Calculated properties

[r2SCAN] Pd₆CuSn₂ (P4₂/mnm): mean Bader charge on palladium atoms = -0.32 e, mean Bader charge on copper atoms = 0.24 e, mean Bader charge on tin atoms = 0.83 e
[r2SCAN] YFe₂Ni (R3̄m): mean Bader charge on yttrium atoms = 1.52 e, mean Bader charge on iron atoms = -0.35 e, mean Bader charge on nickel atoms = -0.81 e
[r2SCAN] PdAu₂Sn₃ (R3̄c): mean Bader charge on palladium atoms = -0.56 e, mean Bader charge on gold atoms = -0.74 e, mean Bader charge on tin atoms = 0.68 e
[r2SCAN] CaY₃Ru₂ (P4/mmm): mean Bader charge on calcium atoms = 0.92 e, mean Bader charge on yttrium atoms = 1.18 e, mean Bader charge on ruthenium atoms = -1.99 e
[r2SCAN+U] Cs₂TlVOF₅ (I4mm): mean Bader charge on cesium atoms = 0.92 e, mean Bader charge on thallium atoms = 0.87 e, mean Bader charge on vanadium atoms = 2.27 e, mean Bader charge on oxygen atoms = -1.00 e, mean Bader charge on fluorine atoms = -0.80 e
[r2SCAN] La₅ZnPb₃ (P6₃/mcm): mean Bader charge on lanthanum atoms = 1.22 e, mean Bader charge on zinc atoms = -0.82 e, mean Bader charge on lead atoms = -1.76 e
[r2SCAN] TiMnNi₂Ir₂Al₂ (P4̄m2): mean Bader charge on titanium atoms = 1.53 e, mean Bader charge on manganese atoms = 0.77 e, mean Bader charge on nickel atoms = -0.57 e, mean Bader charge on iridium atoms = -2.56 e, mean Bader charge on aluminum atoms = 1.98 e
[r2SCAN] HfPd9Ga2 (P4/mmm): mean Bader charge on hafnium atoms = 1.87 e, mean Bader charge on palladium atoms = -0.35 e, mean Bader charge on gallium atoms = 0.66 e